First-principles data

In2Rh3Y (#164); r²SCAN; conventional cell volume 209.5 Å³; number of atoms in the cell 12
GaPSe2Te2 (#1); r²SCAN; conventional cell volume 183.1 Å³; number of atoms in the cell 6